Calculated properties

[SevenNet-l3i5 (machine-learned potential)] MnNiGe (P63/mmc): cell volume V (6 atoms) = 75.29 Å³
[PET-OMat-S (machine-learned potential)] tetragonal Ca1 Ni1 Pt1 Si2 (I4̄m2): unit-cell volume (Z = 2) = 165.3 Å³
[PBE+U] orthorhombic Ga4 Mn1 O7 (Cmcm): conventional cell volume = 637.0 Å³, number of formula units Z = 4
[SevenNet-l3i5+D3(BJ) (machine-learned potential)] rhombohedral Ga2 In2 S3 Se1 (R3m): unit cell volume (hexagonal axes) = 597.3 Å³, number of atoms in the cell = 24, volume per atom = 24.89 Å³
[N12] monoclinic Ca₃V₂O₈ (calcium orthovanadate) (C2/m): conventional cell volume = 334.1 Å³, number of atoms in the cell = 26
[r2SCAN+U+rVV10] orthorhombic Br5 Co1 Rb2 (Pmmm): cell volume (Z = 1) = 263.6 Å³
[r2SCAN+U] tetragonal Ca1 Cr1 O3 (P4/mbm): volume of the unit cell = 105.1 Å³, number of formula units Z = 2, volume per atom = 10.51 Å³
[DFT (r2SCAN)] CsCl-type MgPd (Pm-3m): volume of the conventional unit cell (2 atoms) = 31.40 Å³